Simulation summary

Compound & Symmetry & Method & Result \\
\hline
EuZnCuGa$_{2}$ intermetallic & I2$_{1}$2$_{1}$2$_{1}$ & PBEsol & unit-cell volume (40 atoms) 717.7 Å³ \\
barium cobalt iron nitride (Ba$_{4}$CoFeN$_{4}$) & P6$_{3}$/m & r²SCAN & unit-cell volume 1390 Å³; number of atoms in the cell 60; volume per atom 23.17 Å³ \\
Al2Cu & Immm & PBE & unit-cell volume (6 atoms) 88.34 Å³ \\
mercury zinc telluride (HgZn$_{2}$Te$_{3}$) & Cc & r²SCAN & unit-cell volume (24 atoms) 735.6 Å³; volume per atom 30.65 Å³ \\
zinc-blende GaAs & F-43m & MS2 & unit-cell volume (Z = 4) 183.8 Å³ \\
potassium barium bismuth oxide (KBa$_{2}$BiO$_{5}$) & Immm & HSE06 & unit-cell volume (Z = 2) 336.1 Å³ \\
indium gallium nitride (InGa$_{6}$N$_{7}$) & R3m & PBEsol & unit-cell volume (hexagonal axes) 500.8 Å³; number of atoms in the cell 42 \\
LiCu3Ti2O6 & C2/m & r²SCAN+U & unit-cell volume (Z = 2) 267.6 Å³; volume per atom 11.15 Å³ \\
Zn3CdSe4 & Amm2 & WC & unit-cell volume 399.8 Å³; number of atoms in the cell 16; volume per atom 24.99 Å³ \\
Sr2CaZnSn2 & Pmc21 & HSE06 & unit-cell volume (12 atoms) 370.9 Å³ \\
chi-C$_{2}$Fe$_{5}$ & - & PBEsol & unit-cell volume 246.7 Å³; number of atoms in the cell 28 \\
Ti$_{3}$AuAl$_{2}$ intermetallic & Cmmm & r²SCAN & unit-cell volume (12 atoms) 193.1 Å³; volume per atom 16.09 Å³ \\
Pb$_{7}$Se$_{5}$Te$_{2}$ & R$\bar{3}$m & r²SCAN & unit-cell volume (hexagonal axes) 1299 Å³; number of atoms in the cell 42 \\
sodium palladium sulfide (Na$_{2}$PdS$_{2}$) & Cmc2$_{1}$ & HSEsol & unit-cell volume (20 atoms) 390.8 Å³ \\
petedunnite (CaO$_{6}$Si$_{2}$Zn) & - & PBE+D3(BJ) & unit-cell volume (Z = 4) 445.2 Å³ \\
ScReOs2B2 & P-62m & r²SCAN & unit-cell volume 215.3 Å³; number of atoms in the cell 18 \\
Sr4MgZnSb3As & Cm & MACE-MPA-0+D3(BJ) (machine-learned potential) & unit-cell volume 610.5 Å³; number of formula units Z 2 \\
Hf$_{4}$S$_{7}$Se & Cm & rVV10 & unit-cell volume 555.4 Å³; number of atoms in the cell 24 \\
MgGeN2 & R-3m & PBEsol & unit-cell volume (hexagonal axes, Z = 3) 164.6 Å³ \\
Ca$_{3}$CuNi$_{4}$O$_{15}$Sr$_{3}$ & P1 & r²SCAN & unit-cell volume 314.3 Å³; number of formula units Z 1 \\
PdTiO2 & Pmma & r²SCAN+U & unit-cell volume (Z = 8) 400.6 Å³; volume per atom 12.52 Å³ \\
BMn$_{6}$NZn$_{2}$ & P4/mmm & MACE-MPA-0 (machine-learned potential) & unit-cell volume (Z = 1) 115.3 Å³ \\
cubic sodium tungstate & - & PBEsol & unit-cell volume (Z = 8) 755.9 Å³ \\
PdCo$_{8}$ intermetallic & I4/mmm & SevenNet-0 (machine-learned potential) & unit-cell volume (Z = 2) 203.9 Å³ \\